Simulation summary

DFT (r2SCAN) run on BaAl4O7 (space group Pmn21), point defect V_Ba[0], μ_Ba at the Ba-rich limit finished: unrelaxed formation energy = 12.25 eV, change of net moment = 2 μB
DFT-PBEsol run on NaBaHgSb (space group F-43m) (remark: doubtful) finished: static dielectric constant = 36
GAM run on TiNb2Fe2Pd (space group I4mm) finished: density of states within about 0.4 eV of the Fermi level = 1.036 states/eV per atom
HSE06+SOC run on SrP3 (space group C2/m), p-type transport finished: Seebeck coefficient at 600 K (doping 1e+18 per cm³) = 635 μV/K, Seebeck coefficient at 600 K (doping 1e+19 per cm³) = 437 μV/K, Seebeck coefficient at 600 K (doping 1e+20 per cm³) = 240 μV/K, Seebeck coefficient at 600 K (doping 1e+21 per cm³) = 57 μV/K
HSE06+SOC run on beta-tin monoselenide finished: undoped conductivity over relaxation time (300 K) = 0.00029 ×10¹⁸ per Ω m s, undoped conductivity over relaxation time (600 K) = 0.065 ×10¹⁸ per Ω m s, undoped conductivity over relaxation time (900 K) = 0.55 ×10¹⁸ per Ω m s
r²SCAN with HSE06 band edges run on Cr on CdZnTe2(110) (remark: this method failed a lab check: a barrier's change between two contacts on one III–V crystal; this method failed a lab check: a barrier's change between two nitrides or other such compounds on Si or Ge) finished: electron barrier = 0.406 eV, hole barrier = 1.07 eV
PET-OMat-S (machine-learned potential) run on HgMn3S2Te2 (space group R3m), same cell size and shape as HgZn3S2Te2 finished: lowest optical phonon at the zone centre (negative if imaginary) = 17.61 cm⁻¹
r²SCAN+U run on Ba4AgCuO6 (space group Cmcm) finished: net magnetic moment = 0.0 μB/atom
r²SCAN+rVV10 run on TlCaPS4 (space group P21/m) finished: electron density of states mass = 0.65 m_e, effective density of conduction states at 300 K = 1.3e+19 per cm³, distance to the next conduction band = 0.51 eV, hole mass = 1.5 m_e, hole density of states mass = 3.7 m_e, effective density of valence states at 300 K = 1.8e+20 per cm³
DFT (r2SCAN) run on Y2MgZrO (space group P4/mmm) finished: interband ε2 (0.5 eV) = 21, interband ε2 (0.75 eV) = 30, interband ε2 (1 eV) = 22, interband ε2 (1.25 eV) = 17, interband ε2 (1.5 eV) = 19, interband ε2 (2 eV) = 16
r²SCAN+rVV10 run on GeSiS3 (space group P21/c), point defect V_S[0], 4e site (0.05, 0.66, 0.9), under S-rich conditions finished: unrelaxed formation energy = 3.01 eV, change of net moment = 0.0 μB
DFT (r2SCAN) run on PuSi2 (space group I41/amd) finished: nearest neighbours (Si–Si) = 2.32 Å, nearest neighbours (Pu–Si) = 3.08 Å
hybrid DFT (HSE06) run on barium hexafluorogermanate (space group R-3m) finished: computed least direct gap = 8.58 eV
r²SCAN+SOC run on Ba2MgBi2 (space group Ibam) (remark: The undoped crystal's own electrons and holes change the coefficient by 10 μV/K or more up to 10¹⁸ per cm³ at 600 K and up to 10¹⁹ at 900 K, and the second set's often at heavier doping and lower temperature too. Those values hang on the gap, and on giving electrons and holes the same relaxation time. r2SCAN usually makes a gap too narrow. HSE06 gives these bands a gap of 0.51 eV) finished: undoped conductivity over relaxation time (a, 300 K) = 0.00016 ×10¹⁸ per Ω m s, undoped conductivity over relaxation time (a, 600 K) = 0.041 ×10¹⁸ per Ω m s, undoped conductivity over relaxation time (a, 900 K) = 0.40 ×10¹⁸ per Ω m s, undoped conductivity over relaxation time (b, 300 K) = 0.00064 ×10¹⁸ per Ω m s, undoped conductivity over relaxation time (b, 600 K) = 0.10 ×10¹⁸ per Ω m s, undoped conductivity over relaxation time (b, 900 K) = 0.72 ×10¹⁸ per Ω m s
r²SCAN+rVV10 run on AlTi4N3 (0001) grown on lanthanum copper oxyselenide (101) (remark: this method failed a lab check: work of separation) finished: work of separation = 2.47 J/m²
DFT (r2SCAN) run on Gd3ScO6 (space group Cmc21) finished: energy above hull = 58 meV/atom, cohesive energy = 7.02 eV/atom, density = 7.23 g/cm³